Simulation summary

compound	space group	theory	remark	result
monoclinic Al$_{4}$Sc$_{2}$Ba$_{6}$O$_{15}$	P2/c	r²SCAN shifted to the HSE06 gap	-	refractive index at 589 nm in a direction 20° from the a axis 1.87; refractive index for 589 nm light polarised parallel to the b-axis 1.89; refractive index n for 589 nm light polarised at 18° to the c axis 1.90
trigonal Ni$_{3}$Ge$_{2}$O$_{9}$H$_{4}$	P31m	r²SCAN+U+rVV10 shifted to the HSE06 gap	-	n(E ⊥ c) at 589 nm 1.76; refractive index n$_{c}$ at 589 nm 1.78
monoclinic C$_{13}$H$_{12}$N$_{4}$O$_{2}$	P2$_{1}$/m	r²SCAN+rVV10 shifted to the HSE06 gap	-	refractive index for 589 nm light polarised parallel to the b-axis 1.54; refractive index at 589 nm in a direction 30° from the a axis 1.97; refractive index n for 589 nm light polarised at 35° to the c axis 2.50
PbInTiBr6	P1	r²SCAN+U+rVV10 shifted to the HSE06 gap	-	refractive index at 589 nm in a direction 11° from the a axis 2.25; n(589 nm, E nearly ⊥ ac) 2.37; refractive index n for 589 nm light polarised at 12° to the c axis 2.45
Na2PmBiS4	P2/m	r²SCAN shifted to the HSE06 gap	-	refractive index at 589 nm approximately along c* 2.59; refractive index at 589 nm in a direction 4° from the a axis 2.81; refractive index for 589 nm light polarised parallel to the b-axis 2.84
RbKCeBr6	P-31c	r²SCAN+rVV10 shifted to the HSE06 gap	-	n(E ⊥ c) at 589 nm 1.87; refractive index n$_{c}$ at 589 nm 1.88
orthorhombic VCs$_{3}$O$_{2}$S$_{2}$	Imm2	r²SCAN+rVV10 shifted to the HSE06 gap	-	n (E ∥ a, λ = 589 nm) 1.89; refractive index for 589 nm light polarised parallel to the b-axis 2.07; refractive index n$_{c}$ at 589 nm 1.96
rhombohedral AgBS$_{2}$	R3c	r²SCAN shifted to the HSE06 gap	-	n(E ⊥ c) at 589 nm 2.54; refractive index n$_{c}$ at 589 nm 2.11
hexagonal LiMgN$_{2}$H$_{18}$B$_{3}$	P6$_{3}$/m	r²SCAN shifted to the HSE06 gap	-	n(E ⊥ c) at 589 nm 1.57; refractive index n$_{c}$ at 589 nm 1.55
monoclinic Cu$_{2}$Ge$_{3}$O$_{8}$	C2/m	r²SCAN shifted to the HSE06 gap	-	refractive index n for 589 nm light polarised at 11° to the c axis 1.85; refractive index at 589 nm in a direction 22° from the a axis 1.97; RI at 589 nm (vibration direction 5° from b) 2.01
tetragonal AgLiCl$_{2}$	P-4m2	r²SCAN shifted to the HSE06 gap	-	n(E ⊥ c) at 589 nm 1.74; refractive index n$_{c}$ at 589 nm 1.76
orthorhombic AgTe$_{3}$I	Pmna	r²SCAN+rVV10 shifted to the HSE06 gap	-	n (E ∥ a, λ = 589 nm) 3.79; refractive index for 589 nm light polarised parallel to the b-axis 3.16; refractive index n$_{c}$ at 589 nm 4.32
orthorhombic TiSm$_{2}$O$_{5}$	-	r²SCAN shifted to the HSE06 gap	-	n (E ∥ a, λ = 589 nm) 2.02; refractive index for 589 nm light polarised parallel to the b-axis 2.01; refractive index n$_{c}$ at 589 nm 2.03
tetragonal Ta$_{3}$Ba$_{2}$KO$_{10}$	P4/mmm	r²SCAN shifted to the HSE06 gap	-	n(E ⊥ c) at 589 nm 2.00; refractive index n$_{c}$ at 589 nm 2.04
monoclinic C$_{12}$H$_{8}$FeN$_{2}$	P2$_{1}$/m	r²SCAN+rVV10 shifted to the HSE06 gap	-	refractive index for 589 nm light polarised parallel to the b-axis 1.81; refractive index n for 589 nm light polarised at 56° to the c axis 1.84; refractive index at 589 nm in a direction 34° from the a axis 1.95
monoclinic MnCoAsO$_{6}$	C2/c	r²SCAN+U shifted to the HSE06 gap	-	refractive index at 589 nm in a direction 18° from the a axis 2.77; refractive index for 589 nm light polarised parallel to the b-axis 2.79; refractive index n for 589 nm light polarised at 18° to the c axis 3.79
orthorhombic UAuRbTeSe$_{2}$	Cmcm	r²SCAN+rVV10 shifted to the HSE06 gap	-	n (E ∥ a, λ = 589 nm) 3.02; refractive index for 589 nm light polarised parallel to the b-axis 2.64; refractive index n$_{c}$ at 589 nm 2.89
cubic TiCs$_{2}$TeO$_{6}$	Fm-3m	PBEsol	doubtful: two programs disagree under PBEsol	index of refraction at 589 nm 3.047; index of refraction at 193 nm 2.371; extinction coefficient κ (λ = 193 nm) 1.120
monoclinic Pu$_{2}$AgO$_{8}$	C2/m	r²SCAN shifted to the HSE06 gap	-	refractive index n for 589 nm light polarised at 57° to the c axis 1.68; refractive index for 589 nm light polarised parallel to the b-axis 3.04; refractive index at 589 nm in a direction 13° from the a axis 2.97
orthorhombic K$_{2}$AsTe$_{2}$	Pnma	r²SCAN+rVV10 shifted to the HSE06 gap	-	n (E ∥ a, λ = 589 nm) 2.44; refractive index for 589 nm light polarised parallel to the b-axis 3.14; refractive index n$_{c}$ at 589 nm 2.58
Fr4PdSi2O7	P-1	r²SCAN shifted to the HSE06 gap	-	refractive index n for 589 nm light polarised at 30° to the c axis 1.71; refractive index at 589 nm in a direction 20° from the a axis 1.72; RI at 589 nm (vibration direction 54° from b) 1.83
CaHfO3	Cmcm	r²SCAN shifted to the HSE06 gap	-	n (E ∥ a, λ = 589 nm) 1.98; refractive index for 589 nm light polarised parallel to the b-axis 1.99; refractive index n$_{c}$ at 589 nm 1.98
BaLa2GeN4	Cmcm	r²SCAN shifted to the HSE06 gap	-	n (E ∥ a, λ = 589 nm) 2.89; refractive index for 589 nm light polarised parallel to the b-axis 2.86; refractive index n$_{c}$ at 589 nm 2.76
triclinic C$_{15}$H$_{20}$Cl$_{2}$SiZr	P-1	r²SCAN+rVV10 shifted to the HSE06 gap	-	RI at 589 nm (vibration direction 23° from b) 1.80; refractive index n for 589 nm light polarised at 44° to the c axis 1.80; refractive index n for 589 nm light polarised at 46° to the c axis 1.81